r²SCAN gives Ir3LiB4 [P63/m] a total magnetic moment per formula unit of 0.00 μB.
PBE predicts that ZnV2Zr3Sb3 [P63/mcm] has a total magnetic moment per formula unit of 0.00 μB.
r²SCAN gives CsRb2HoP2O8 [P-3m1] (remark: 4f moments left out) a total magnetic moment per formula unit of 0.00 μB.
r²SCAN gives BeZn3Se4 [R3m] a total magnetic moment per formula unit of 0.00 μB.
r²SCAN predicts that Sr2Rh4IrB4 [Fmmm] has a total magnetic moment per formula unit of 0.00 μB.
r²SCAN gives YCr5Fe7 [Imm2] a total magnetic moment per formula unit of 13.3 μB.
optB86b-vdW predicts that LaTe3 [Cmcm] has a total magnetic moment per formula unit of 0.00 μB.
r²SCAN gives FeNi3 [R-3m] a total magnetic moment per formula unit of 4.80 μB.
r²SCAN predicts that Sr2Fe2OS2H2 [I4/mmm] (remark: another spin order may be lower) has a total magnetic moment per formula unit of 8.00 μB.
r²SCAN gives Al3TlTe5 [P213] a total magnetic moment per formula unit of 0.00 μB.
LDA gives L21 GaMnFe2 (remark: not the ground state) a total magnetic moment per formula unit of 2.05 μB.
r²SCAN+rVV10 gives Cs3PS4 [I-43m] a total magnetic moment per formula unit of 0.00 μB.
r²SCAN predicts that Ta3LiK2O9 [Pbam] has a total magnetic moment per formula unit of 0.00 μB.
r²SCAN predicts that BiIn5AuAg2 [P3m1] has a total magnetic moment per formula unit of 0.00 μB.
HSE03 predicts that TiFe2PbO6 [R3] has a total magnetic moment per formula unit of 0.00 μB.
r²SCAN+rVV10 predicts that ZrNi2Al4Si [I4/mmm] has a total magnetic moment per formula unit of 0.00 μB.